DFT results

Compound, Symmetry, Functional, Remark, Result
InHBr2, "I4/mcm, no. 140", HSE06, -, theoretical density 3.990 g/cm^3; mean NN distance 2.143 Å; length of lattice vector a 7.505 Å; lattice constant c 8.146 Å; average distance from the In site to its 8 nearest neighbors 3.479 Å
amorphous Al82Hf18 oxynitride with 36% N, -, r2SCAN+rVV10, a learned potential made the glass, density (d) 4.702 g/cm^3; Young modulus 182.216 GPa; average cation coordination number 4.562; average bond distance 1.901 Å; formation energy E_f -2.570 eV per atom
Sr2Fe3O5, Cmmm, r²SCAN, -, theoretical density 5.107 g/cm^3; mean NN distance 2.100 Å; length of lattice vector a 3.977 Å; unit-cell parameter b 19.70 Å; lattice constant c 3.509 Å; average distance from the Fe site to its 4 nearest neighbors 1.979 Å
HgZn2Al2, "Immm, no. 71", optB86b-vdW, -, theoretical density 7.46 g/cm^3; E_compound − E_competing phases 78 meV per atom; density of states at the Fermi energy 0.32 per eV per atom